rhombohedral Ca2TeSe (R-3m) by r2SCAN+rVV10 => isochoric heat capacity C_V at T = 50 K 35.6 J/(mol K), isochoric heat capacity C_V at T = 100 K 71.2 J/(mol K), isochoric heat capacity C_V at T = 200 K 91.2 J/(mol K), isochoric heat capacity C_V at T = 298 K 95.6 J/(mol K), isochoric heat capacity C_V at T = 600 K 98.8 J/(mol K), isochoric heat capacity C_V at T = 1000 K 99.2 J/(mol K)
Pd23Pt6Sb (I4/mmm) by DFT-r2SCAN => E_hull 85 meV atom⁻¹, cohesive energy (E_coh) 4.36 eV per atom, D(E_F) 1.24 per eV per atom, unenhanced Sommerfeld coefficient γ 87.6 mJ/(mol K²), density 13.13 g/cm³, energy of formation including the spin-orbit interaction -0.002 eV per atom
tetragonal Ti5Ga2Sb (I4/mcm) by DFT-r2SCAN => E_hull 51 meV atom⁻¹, cohesive energy (E_coh) 4.47 eV per atom, D(E_F) 0.78 per eV per atom, unenhanced Sommerfeld coefficient γ 14.72 mJ/(mol K²), density 6.04 g/cm³, energy of formation including the spin-orbit interaction -0.511 eV per atom
SrY5In3 (P63/mcm) by DFT-r2SCAN => E_hull 40 meV atom⁻¹, cohesive energy (E_coh) 3.74 eV per atom, D(E_F) 0.44 per eV per atom, unenhanced Sommerfeld coefficient γ 9.27 mJ/(mol K²), density 5.49 g/cm³
Sr3Fe2O5 (Immm) by harmonic phonons in HSE06 (with PBEsol+U's Born charges) => phonon entropy at 298 K calculated with the HSE06 hybrid functional 250 J/(mol K), lattice heat capacity at 298 K from HSE06 harmonic phonons 215 J/(mol K), ω_upper/ω_lower of the lowest phonon gap (HSE06, 1 if none) 1, HSE06 highest zone-center phonon frequency without the non-analytical correction 576 cm-1, minimum phonon frequency ω_min from the HSE06 hybrid functional (negative if imaginary, otherwise 0) 0 cm-1, lowest HSE06 optical phonon frequency at Γ (negative if imaginary) 81 cm-1
a-Ni0.5B0.34W0.1Ta0.06 by DFT-r2SCAN (remark: a learned potential made the glass) => total DOS at the Fermi level 0.51 per eV per atom, Sommerfeld constant from the bare density of states 1.4 ×10⁻⁴ k_B/K per atom
tetragonal ZnGa2Se4 (P-42m) by DFT-r2SCAN => 50 K vibrational entropy 31.5 J/(mol K), 100 K vibrational entropy 90.3 J/(mol K), 200 K vibrational entropy 184.8 J/(mol K), 298 K vibrational entropy 248.5 J/(mol K), 600 K vibrational entropy 366.8 J/(mol K), 1000 K vibrational entropy 455.0 J/(mol K)
trigonal Co2Zn2Ge (P-3m1), -2.4% axial strain in the [11-20] direction by PBEsol+DMFT => Sommerfeld coefficient γ 8.375 mJ/(mol K²)
orthorhombic CoB (Pnma) by PBEsol+DMFT => Sommerfeld coefficient γ 0.618 mJ/(mol K²); vs lab value: Sommerfeld coefficient 0.66 mJ/(mol K²)
monoclinic YPd8Zn2 (C2/m) by DFT-r2SCAN => E_hull 53 meV atom⁻¹, cohesive energy (E_coh) 4.16 eV per atom, D(E_F) 0.31 per eV per atom, unenhanced Sommerfeld coefficient γ 8.0 mJ/(mol K²), density 10.41 g/cm³
trigonal CaCu2AgAs2 (P-3m1) by DFT-r2SCAN => E_hull 70 meV atom⁻¹, cohesive energy (E_coh) 3.50 eV per atom, D(E_F) 0.49 per eV per atom, unenhanced Sommerfeld coefficient γ 6.90 mJ/(mol K²), density 6.47 g/cm³
orthorhombic B4CN2 (Imma) by a learned potential, harmonic, at constant volume, without any electrons' part, on a structure that the potential relaxed and DFT didn't => harmonic heat capacity at 298 K by a learned potential 66.5 J/(mol K)